Simulation summary

formula	space group	method	distance from niobium to the closest atom in its first coordination shell [angstrom]	longest Nb–X distance (X = first-shell neighbor) [angstrom]
Ga4TaNb3O16	C2	HSE06	1.878	2.142